First-principles data

Formula  Symmetry  System  Method  Result  experimental value
ZrHf2C3  P-3m1, trigonal  -  GGA-PBEsol  density ρ 10.82 g cm⁻³; mean nearest-neighbour (NN) spacing 2.309 Å; length of lattice vector a 3.272 Å; lattice parameter c 8.013 Å; Zr-site bond length averaged over the 6 nearest neighbours 2.328 Å  -
TcNa2O3  C2/m, monoclinic  -  r2SCAN+rVV10  density ρ 4.76 g cm⁻³; ΔE vs. competing phases -80 meV per atom; cohesive energy 4.76 eV/atom  -
Cd3Ca2Sr4  I4/mcm, tetragonal  -  r²SCAN  density ρ 3.64 g cm⁻³; ΔE vs. competing phases 23 meV per atom; cohesive energy 1.84 eV/atom; DOS at the Fermi level 0.78 per eV per atom  -
InLi4I5  I4/m, tetragonal  -  r2SCAN+rVV10  density ρ 4.28 g cm⁻³; ΔE vs. competing phases 55 meV per atom; cohesive energy 2.78 eV/atom  -
LiIr  P-6m2  -  r²SCAN  density ρ 12.48 g cm⁻³; cohesive energy 4.61 eV/atom; DOS at the Fermi level 0.54 per eV per atom  -
NbBiK2O6  Ima2, orthorhombic  -  r²SCAN  density ρ 5.76 g cm⁻³; ΔE vs. competing phases 34 meV per atom; cohesive energy 4.75 eV/atom  -
Li2PdC2O6  P-1, triclinic  treated as non-magnetic  r²SCAN  density ρ 3.25 g cm⁻³; cohesive energy 5.15 eV/atom  -
CaCS3  R-3c, rhombohedral  -  GGA-PBEsol  density ρ 2.218 g cm⁻³; mean nearest-neighbour (NN) spacing 1.928 Å; length of lattice vector a 6.146 Å; lattice parameter c 20.36 Å; average distance from the S site to the atoms in its nearest-neighbour shell 1.707 Å  -
HgCuTeBr  Pmma, orthorhombic  -  r2SCAN+rVV10  density ρ 6.86 g cm⁻³; ΔE vs. competing phases 30 meV per atom; cohesive energy 2.49 eV/atom  -
FeMn2Ta2  I4/mmm, tetragonal  -  r²SCAN  density ρ 11.66 g cm⁻³; cohesive energy 5.40 eV/atom; DOS at the Fermi level 0.50 per eV per atom  -
Cs6Gd2I5Cl7  P1  -  GGA-PBE  density ρ 3.18 g cm⁻³; ΔE vs. competing phases 27 meV per atom; cohesive energy 3.34 eV/atom  -
Ti2ThN4  P21, monoclinic  -  r²SCAN  density ρ 6.91 g cm⁻³; ΔE vs. competing phases 38 meV per atom; cohesive energy 6.64 eV/atom  -
WMnLiCl6  P312, trigonal  -  r²SCAN  density ρ 3.64 g cm⁻³; ΔE vs. competing phases 43 meV per atom; cohesive energy 3.69 eV/atom  -
Cs5IBr4  C2/m, monoclinic  -  rev-vdW-DF2  density ρ 4.54 g cm⁻³; ΔE vs. competing phases 8 meV per atom  -
ZrRbS2  P63/mmc, hexagonal  -  r²SCAN  density ρ 4.22 g cm⁻³; cohesive energy 4.81 eV/atom; DOS at the Fermi level 0.42 per eV per atom  -
VO  R3m  -  r2SCAN+U  density ρ 5.50 g cm⁻³; ΔE vs. competing phases 56 meV per atom  VO (rock-salt, Fm-3m): density 5.758 g/cm³ (287 K)